First-principles data

triclinic C₇H₆O₄ (P-1, triclinic) by HSE => calculated E_g (direct) 3.36 eV, calculated band gap with SOC 3.36 eV
monoclinic O₅Pb₂Zr (P2₁/c, monoclinic) by r2SCAN+rVV10 => calculated density 8.19 g/cm³, decomposition energy ΔE_d (compound minus competing phases) 65 meV per atom
(110) tetragonal Cu₃NiSc₄ surface (P4/mmm, tetragonal), 6.7-Å-thick slab by r²SCAN => work function φ 3.45 eV
Ba2SeO5 (Fmm2) by r²SCAN => shear modulus 19.2 GPa, modulus of elasticity 49.5 GPa
monoclinic Bi₄Pd₃Pt (Cm, monoclinic) by r²SCAN => resistivity–mean free path product along the worst axis 17.7 ×10⁻¹⁶ Ω m²
rhombohedral As₄CdIn₄S (R3m, rhombohedral), F_S defect, under the most favorable growth conditions for the defect by r2SCAN+rVV10 with HSE06 band edges => E_form at the VBM (q = +1) 0.58 eV, E_form at the VBM (q = 0) 1.04 eV, E_form at the VBM (q = -1) 1.71 eV
orthorhombic CrCm₂SbO₇ (Imma, orthorhombic), 121Sb Mössbauer effect by r²SCAN => Sb Mössbauer isomer shift with respect to InSb 7.70 mm/s, signed quadrupole coupling constant (QCC) of Sb -5.18 mm/s, EFG tensor eigenvalue V_zz for Sb 11.8 ×10²¹ V/m², asymmetry parameter of the electric field gradient at Sb 0.24
Ca2ZnO3 (Cmc21), (100) surface, 11.2 Å film by r²SCAN => surface ionisation energy 3.36 eV
tetragonal Al₃Mo₂ (I4/mmm, tetragonal), +2.4% biaxial strain parallel to (001), zero out-of-plane strain by GGA-PBEsol => average DOS within approximately ±0.2 eV of the Fermi level 0.524 states/eV per atom, total energy per atom referenced to zero strain 16.86 meV per atom, direction-averaged in-plane stress σ_ip (positive for tension) 7.058 GPa
MgZrCu4 (F-43m) by GGA-PBEsol => mean atomic volume 14.1 Å^3/atom
tetragonal Pt₃Ru₄ (I4/mmm, tetragonal) by r²SCAN (remark: metallic, and in good metals electrons carry most of the heat) => K/G 1.90, longitudinal sound velocity 5.59 km/s, transverse acoustic velocity 3.11 km/s, mean sound speed 3.46 km/s, Debye characteristic temperature 425 K, minimal lattice thermal conductivity (k_min) 1.1 W/(m K)
(010) orthorhombic BiSc₅ surface (Cmmm, orthorhombic), 20.9-Å-thick slab by r2SCAN+SOC => calculated energy band gap 0.00 eV
trigonal calcium carbonate (CaCO₃) (P321, trigonal), electron transport by HSE06 + SOC => Seebeck coefficient (1e+18 cm⁻³ doping, 900 K) -735 uV/K, Seebeck coefficient (1e+19 cm⁻³ doping, 900 K) -537 uV/K, Seebeck coefficient (1e+20 cm⁻³ doping, 900 K) -342 uV/K, Seebeck coefficient (1e+21 cm⁻³ doping, 900 K) -165 uV/K
tetragonal FeNb₁₅O₁₁ (P4/mmm, tetragonal) by r²SCAN => mean atomic volume 13.5 Å^3/atom
CuBe2GaTe4 (I-42m) by r2SCAN+rVV10 => K/G 1.74, longitudinal sound velocity 4.35 km/s, transverse acoustic velocity 2.48 km/s, mean sound speed 2.76 km/s, Debye characteristic temperature 282 K, minimal lattice thermal conductivity (k_min) 0.61 W/(m K)
tetragonal Ir₂NbV₅ (P-4m2, tetragonal) by r²SCAN => Nb 4d orbital occupancy per atom 4.4, centroid of the occupied Nb 4d PDOS (E_F = 0) -2.77 eV, V 3d orbital occupancy per atom 3.9, centroid of the occupied V 3d PDOS (E_F = 0) -1.93 eV, Ir 5d orbital occupancy per atom 7.8, centroid of the occupied Ir 5d PDOS (E_F = 0) -3.97 eV
film of cubic YPd₃(110) on tetragonal AgInS₂(110) by r2SCAN+rVV10 with HSE06 band edges (remark: this method failed a lab check: a barrier's change between two metals on one substrate) => n-type Schottky barrier 0.18 eV, p-type Schottky barrier 1.27 eV
RhB (P63/mmc) by r²SCAN => unscreened plasma frequency 4.84 eV, r.m.s. Fermi speed 8.43 ×10⁵ m/s, ρ_0λ product 18.2 ×10⁻¹⁶ Ω m², minimum plasma frequency 4.62 eV, ω_p,max 5.27 eV, ρ_0λ along the best axis 13.1 ×10⁻¹⁶ Ω m²
tetragonal BaMgP (P4/nmm, tetragonal) by r2SCAN+rVV10 => C11 77.7 GPa, C12 12.4 GPa, C13 14.1 GPa, C33 47.9 GPa, C44 9.3 GPa, C66 28.0 GPa
Y3Fe5O12 (Ia-3d) by r2SCAN+U shifted to the HSE06 gap => energy at which direct absorption first reaches 10 per micrometre 4.14 eV, direct absorption coefficient at 589 nm 0.00 per μm, theoretical maximum power conversion efficiency of a 0.5 μm thick solar cell from direct absorption 0.1 %
MgPd4 (I4/m) by r²SCAN => total magnetic moment per atom 0.00 μB per atom
monoclinic CMo₂P₂Sr₂ (C2/m, monoclinic) by rev-vdW-DF2 => average DOS within approximately ±0.2 eV of the Fermi level 0.680 states/eV per atom
CuAl5Te8 (P-42m) by r2SCAN's bands fitted to HSE06's (with spin-orbit coupling) => band gap used in the calculation (HSE06 with spin-orbit coupling) 1.55 eV
LaCuO3 (Pbcm), (010) surface, 12.6 Å film by WC (remark: doubtful: it includes the strain energy of another functional's geometry) => specific surface energy 1.15 J m-2